Calculated properties

tetragonal CaLa2Te4 (No. 122) / AMSET without the carriers' screening of phonons (r²SCAN's bands fitted to HSE06's, with spin-orbit coupling) / ratio of POP to total scattering rate for holes in the pristine crystal at T = 600 K: 98 % / ratio of the maximum p-type power factor along the best axis to the worst-axis power factor at the same carrier concentration (AMSET, 600 K): 1.4 / AMSET best-axis power factor S²σ at optimal hole doping at 600 K: 8.1 μW/(cm K²) / p-type conductivity at p = 10¹⁹ cm⁻³ and 600 K (AMSET): 18 S/cm / μh (p = 10¹⁹ cm⁻³, 600 K, AMSET): 12 cm²/Vs